DFT results

## CsNbN2 in I-42d, No. 122
r2SCAN+rVV10 results
volume of the unit cell: 333.3 Å³
number of formula units Z: 4

## Fe2Ni in C2/m, No. 12
PBEsol results
volume of the unit cell: 130.3 Å³
number of formula units Z: 4
volume per atom: 10.85 Å³

## ScPtSi in Pnma
r2SCAN results
volume of the unit cell (12 atoms): 198.8 Å³

## SnGe2Si3N8 in C2
PET-OMat-S (machine-learned potential) results
volume of the unit cell: 315.8 Å³
number of atoms in the cell: 28

## Ra3In4O9 in R-3m, No. 166
r2SCAN results
volume of the unit cell (hexagonal axes, 48 atoms): 760.3 Å³

## Zr3BiN in Cmcm, No. 63
r2SCAN results
volume of the unit cell: 379.4 Å³
number of formula units Z: 4

## Zr2FeZn3 in P6_3/mmc, No. 194
SOGGA11 results
volume of the unit cell: 202.5 Å³
number of atoms in the cell: 12

## YMg2Au4Ga in R-3m, No. 166
r2SCAN results
volume of the unit cell (hexagonal axes): 458.4 Å³
number of atoms in the cell: 24
volume per atom: 19.10 Å³

## Cd3ZnS4 in Pm, No. 6
Stillinger-Weber (force field) results
volume of the unit cell: 187.9 Å³
number of atoms in the cell: 8
volume per atom: 23.49 Å³

## NaSnP in P63mc
r2SCAN results
volume of the unit cell (Z = 2): 153.3 Å³

## YZrIr2Al in I-4m2, No. 119
AM05 results
volume of the unit cell (Z = 2): 194.3 Å³

## WCo2Pt in Cmcm
PBEsol results
volume of the unit cell: 199.5 Å³
number of atoms in the cell: 16

## Cs2SiS3 in C2/m, No. 12
PBEsol results
volume of the unit cell: 777.5 Å³
number of atoms in the cell: 24

## CuInW2O8 in P2, No. 3
PBE+U results
volume of the unit cell: 147.1 Å³
number of formula units Z: 1
volume per atom: 12.25 Å³

## NiAg2Zn3 in P4/mmm, No. 123
HSE06 results
volume of the unit cell: 88.03 Å³
number of formula units Z: 1

## MgTaN2 in I4_1/amd, No. 141
r2SCAN results
volume of the unit cell: 162.6 Å³
number of atoms in the cell: 16

## Pd2Ga in Pnma, No. 62
LDA results
volume of the unit cell: 166.9 Å³
number of formula units Z: 4

## CsNa2PuCl6 in R3, No. 146
r2SCAN+U results
volume of the unit cell (hexagonal axes): 910.2 Å³
number of atoms in the cell: 30
volume per atom: 30.34 Å³

## In5BAs6 in Pm, No. 6
PBEsol results
volume of the unit cell: 303.6 Å³
number of formula units Z: 1

## K2NaCoF6 in F-43m, No. 216
PBEsol results
volume of the unit cell (Z = 4): 653.9 Å³
volume per atom: 16.35 Å³

## LuCo2 in I4_1/amd, No. 141
PBEsol results
remark: doubtful
volume of the unit cell: 167.8 Å³
number of atoms in the cell: 12
volume per atom: 13.98 Å³

## β-MnO2 in P42/mnm
PBEsol results
volume of the unit cell (6 atoms): 54.22 Å³

## K2CaNiF6 in Fm-3m, No. 225
r2SCAN results
volume of the unit cell: 592.0 Å³
number of formula units Z: 4

## Ge3Si in P3m1, No. 156
PET-MAD-S 1.6 (machine-learned potential) results
volume of the unit cell: 177.0 Å³
number of formula units Z: 2
volume per atom: 22.13 Å³